{"compound": "Tl₂PbTcCl₈", "space_group": "P1̄, no. 2", "method": "r2SCAN+rVV10", "nearest neighbours (Tc–Cl) [Å]": 2.33, "nearest neighbours (Pb–Cl) [Å]": 2.79, "nearest neighbours (Tl–Cl) [Å]": 2.91}
{"compound": "LaIrGeN", "space_group": "P4/nmm, no. 129", "method": "r2SCAN", "nearest neighbours (Ge–N) [Å]": 1.88, "nearest neighbours (La–N) [Å]": 2.35, "nearest neighbours (Ir–Ge) [Å]": 2.42}
{"compound": "RaCuScS₃", "space_group": "Cmcm, no. 63", "method": "r2SCAN", "nearest neighbours (Cu–S) [Å]": 2.30, "nearest neighbours (Sc–S) [Å]": 2.59, "nearest neighbours (Ra–S) [Å]": 3.21}
{"compound": "Mg2Pt3Sn2", "space_group": "R3m", "method": "r2SCAN", "nearest neighbours (Mg–Pt) [Å]": 2.69, "nearest neighbours (Pt–Sn) [Å]": 2.70}
{"compound": "Zr₃Co₂Zn", "space_group": "P4/mmm, no. 123", "method": "r2SCAN", "nearest neighbours (Zr–Co) [Å]": 2.78, "nearest neighbours (Zr–Zn) [Å]": 2.87}
{"compound": "Sr₂Sb₂O₂Te₃", "space_group": "C2/m, no. 12", "method": "r2SCAN+rVV10", "nearest neighbours (Sb–O) [Å]": 1.98, "nearest neighbours (Sr–O) [Å]": 2.50, "nearest neighbours (Sb–Te) [Å]": 3.02}
{"compound": "Rb2IBr", "space_group": "R-3m", "method": "r2SCAN+rVV10", "nearest neighbours (Rb–Br) [Å]": 3.45, "nearest neighbours (Rb–I) [Å]": 3.62}
{"compound": "NiCoCr₄S₈", "space_group": "F4̄3m, no. 216", "method": "r2SCAN", "nearest neighbours (Co–S) [Å]": 2.27, "nearest neighbours (Ni–S) [Å]": 2.27, "nearest neighbours (Cr–S) [Å]": 2.40}
{"compound": "Y4GaPTe2", "space_group": "P2/m", "method": "r2SCAN+rVV10", "nearest neighbours (Y–P) [Å]": 2.84, "nearest neighbours (Y–Ga) [Å]": 2.86, "nearest neighbours (Y–Te) [Å]": 3.09}
{"compound": "struvite (NH₄MgPO₄·6H₂O)", "method": "r2SCAN+rVV10", "nearest neighbours (H–O) [Å]": 0.98, "nearest neighbours (N–H) [Å]": 1.02, "nearest neighbours (P–O) [Å]": 1.54, "nearest neighbours (Mg–O) [Å]": 2.04}
{"compound": "Na₈Bi₂Se", "space_group": "Immm, no. 71", "method": "r2SCAN+rVV10", "nearest neighbours (Na–Se) [Å]": 2.87, "nearest neighbours (Na–Na) [Å]": 3.11, "nearest neighbours (Na–Bi) [Å]": 3.22}
{"compound": "KFe₄HC₁₃O₁₃", "space_group": "Cc, no. 9", "method": "r2SCAN+rVV10", "nearest neighbours (C–O) [Å]": 1.15, "nearest neighbours (Fe–H) [Å]": 1.64, "nearest neighbours (Fe–C) [Å]": 1.73, "nearest neighbours (K–O) [Å]": 2.70}